{"compound": "IrNi3La2", "space_group": "R-3m, No. 166", "method": "r2SCAN", "unit cell volume (hexagonal axes) [Å³]": 304.6, "number of formula units Z": 3, "volume per atom [Å³]": 16.92}
{"compound": "HoBa2SbO6", "space_group": "Fm-3m, No. 225", "method": "r2SCAN", "unit cell volume (40 atoms) [Å³]": 595.2}
{"compound": "Pd2GeSi", "space_group": "Pmc21, No. 26", "method": "PBE", "unit cell volume [Å³]": 126.6, "number of formula units Z": 2, "volume per atom [Å³]": 15.83}
{"compound": "TaBiBa2O6", "space_group": "P4/mmm, No. 123", "method": "LDA", "volume of the unit cell [Å³]": 153.4, "number of formula units Z": 1, "volume per atom [Å³]": 15.34}
{"compound": "CoMnLiGe", "space_group": "F-43m, No. 216", "method": "PBE", "cell volume V (16 atoms) [Å³]": 190.1, "volume per atom [Å³]": 11.88}
{"compound": "Ru3Sm2Na3O12", "space_group": "P-1, No. 2", "method": "HSE06", "volume of the unit cell (20 atoms) [Å³]": 234.8, "volume per atom [Å³]": 11.74}
{"compound": "ZrHfBa2O6", "space_group": "Fm-3m, No. 225", "method": "r2SCAN", "unit cell volume [Å³]": 588.8, "number of formula units Z": 4, "volume per atom [Å³]": 14.72}
{"compound": "Ti4CN3", "space_group": "C2/m", "method": "PBE", "unit cell volume [Å³]": 155.5, "number of atoms in the cell": 16, "volume per atom [Å³]": 9.720}
{"compound": "Sn4Si3Ge", "space_group": "P3m1, No. 156", "method": "PBEsol", "volume of the conventional unit cell (8 atoms) [Å³]": 217.3}
{"compound": "Ir3Dy2Ge5", "space_group": "Ibam, No. 72", "method": "r2SCAN", "cell volume (40 atoms) [Å³]": 714.4}
{"compound": "Ni3Pd", "space_group": "Pmmm, No. 47", "method": "PBEsol", "unit-cell volume [Å³]": 46.24, "number of formula units Z": 1, "volume per atom [Å³]": 11.56}
{"compound": "SnGe2O6", "space_group": "Pbcn, No. 60", "method": "r2SCAN+rVV10", "cell volume V [Å³]": 356.8, "number of formula units Z": 4}
{"compound": "SnIn2ZnP4", "space_group": "I-42m, No. 121", "method": "r2SCAN", "volume of the unit cell (16 atoms) [Å³]": 386.7, "volume per atom [Å³]": 24.17}
{"compound": "Hf4C2SbP", "space_group": "P-6m2, No. 187", "method": "HSE06", "unit cell volume (8 atoms) [Å³]": 129.5}
{"compound": "Co8MoTa2Ti", "space_group": "P3m1, No. 156", "method": "MACE-MPA-0 (machine-learned potential)", "cell volume V (12 atoms) [Å³]": 150.3}
{"compound": "Ca2Bi2O7", "space_group": "C2/m", "method": "r2SCAN", "unit cell volume [Å³]": 386.3, "number of formula units Z": 2}